trigonal Ta2N (tantalum nitride) in P-31m by DFT-r2SCAN → Ep,mid/Ep,max of the three principal plasma energies 0.63, solar absorptance of a flat surface 47 %, visible light transmittance of a film 10 nm thick 20 %, −ε1/ε2 at 633 nm 0.00, reflectivity at 633 nm 52 %, reflectance contrast between polarisations at 633 nm 14 points
AgZn5 in P-62m by r²SCAN+rVV10 → Ep,mid/Ep,max of the three principal plasma energies 0.75, solar absorptance of a flat surface 27 %, visible light transmittance of a film 10 nm thick 9 %, −ε1/ε2 at 1064 nm 1.07, reflectivity at 1064 nm 80 %, reflectance contrast between polarisations at 1064 nm 14 points
orthorhombic intermetallic TaW5 in Cmmm by DFT-r2SCAN → Ep,mid/Ep,max of the three principal plasma energies 1, solar absorptance of a flat surface 38 %, visible light transmittance of a film 10 nm thick 20 %, −ε1/ε2 at 633 nm 0.04, reflectivity at 633 nm 57 %, reflectance contrast between polarisations at 633 nm 1 points